Calculated properties

r²SCAN + spin-orbit coupling predicts that electron carriers in TiHf3Sr4O12 [#2] has a Seebeck coefficient at 900 K and a carrier concentration of 1e+18 cm⁻³ of -648 μV K⁻¹, a Seebeck coefficient at 900 K and a carrier concentration of 1e+19 cm⁻³ of -450 μV K⁻¹, a Seebeck coefficient at 900 K and a carrier concentration of 1e+20 cm⁻³ of -253 μV K⁻¹ and a Seebeck coefficient at 900 K and a carrier concentration of 1e+21 cm⁻³ of -88 μV K⁻¹.
r²SCAN predicts that HfMg5Sc4 [#123] has a V_zz(Hf) of 4.20 ×10²¹ V/m², a Hf-site field-gradient asymmetry parameter of 0.00, a magnitude of e²qQ/h at the Hf site of 342 MHz and a highest Hf NQR frequency of 73.3 MHz.
r²SCAN+U gives Fe3O4 [#63] an average vibrational frequency of the iron atoms of 219 cm⁻¹ and an average vibrational frequency of the oxygen atoms of 413 cm⁻¹.
r²SCAN predicts that ReGd2O5 [#87] has a distance to the convex hull of 7 meV per atom, an energy of cohesion of 6.74 eV per atom, a crystal density of 8.89 g/cm^3 and a formation energy per atom including spin-orbit coupling of -3.002 eV per atom.
r²SCAN+rVV10 predicts that AlInRh2 [#123] has a crystal density of 9.81 g/cm^3, an energy above the convex hull of competing phases of 26 meV per atom, an energy of cohesion of 5.33 eV per atom and a DOS at E_F of 0.30 per eV per atom.
r²SCAN+rVV10 gives B2 HoRh(100)/cubic HfN(100), lattice match 2 an ideal work of separation of 3.34 J m-2, a shortest nearest-neighbour distance across the interface of 2.15 angstrom and a ΔΦ (HoRh relative to HfN) of 1.93 eV.
r²SCAN predicts that GaIn3Rh4 [#123] has a ⟨ε_2^inter⟩ (800–2500 nm) of 25.
r²SCAN+rVV10 predicts that UKSe4 [#12] has a crystal density of 5.73 g/cm^3, an energy above the convex hull of competing phases of 37 meV per atom and an energy of cohesion of 4.15 eV per atom.